| Formula | Symmetry | Theory | Result |
|---|---|---|---|
| WCo | P-1, No. 2 | r2SCAN | cell volume 51.25 Å³; number of formula units Z 2 |
| C₁₂H₉NOS₂ | P2₁/c, No. 14 | LDA | volume of the conventional unit cell (100 atoms) 974.9 Å³; volume per atom 9.749 Å³ |
| Li₃Nb₃MoRu₄Ge₄ | Cm, No. 8 | HSE06 | unit-cell volume (30 atoms) 431.4 Å³ |
| Zr₂PbO₃ | P-6m2, No. 187 | PBEsol | unit cell volume (Z = 1) 86.06 Å³; volume per atom 14.34 Å³ |
| VO | Pmmn, No. 59 | r2SCAN | volume of the unit cell 38.92 Å³; number of formula units Z 2 |
| LaPd₅ | P6/mmm, No. 191 | vdW-DF-cx | unit cell volume (Z = 1) 108.2 Å³ |
| Mg4CdHgZn2Se8 | Pm | PBEsol | conventional cell volume 412.5 Å³; number of atoms in the cell 16; volume per atom 25.78 Å³ |
| NbV₂Au₉ | P-3m1, No. 164 | r2SCAN | cell volume V 209.5 Å³; number of atoms in the cell 12; volume per atom 17.46 Å³ |
| L12 ScAl3 | Pm-3m | PBEsol | volume of the conventional unit cell (4 atoms) 67.38 Å³; volume per atom 16.84 Å³ |
| Ag₄Ga₇Al | Amm2, No. 38 | PBEsol | unit-cell volume 453.1 Å³; number of formula units Z 2 |
| HfTi₂Ni₃PdAs₄ | Pm, No. 6 | r2SCAN | unit-cell volume (Z = 1) 169.5 Å³ |
| Cs₃Au₃As₂ | Cmce, No. 64 | r2SCAN+rVV10 | unit-cell volume (Z = 4) 1090 Å³ |